Simulation summary

Within DFT-PBEsol, the (110) facet of TiNbWAl (space group No. 99) (6.9 Å film) is found to have an electronic density of states near the Fermi level (within about 0.2 eV) of 1.057 states/eV per atom. Within DFT-PBEsol, the (010) facet of Ir5RhAl6 (space group No. 65) (19.0 Å film) is found to have an electronic density of states near the Fermi level (within about 0.2 eV) of 0.264 states/eV per atom.